Formula & Space group & Theory & Result \\
\hline
K2CrI4 & I4/mmm & r²SCAN+U+rVV10 & magnitude of the Cr quadrupole coupling constant 8.05 MHz; maximum chromium nuclear quadrupole resonance (NQR) frequency 4.02 MHz \\
C10H14CoN8O2 & P-1 & r²SCAN+rVV10 & magnitude of the O quadrupole coupling constant 7.08 MHz; maximum oxygen nuclear quadrupole resonance (NQR) frequency 1.96 MHz \\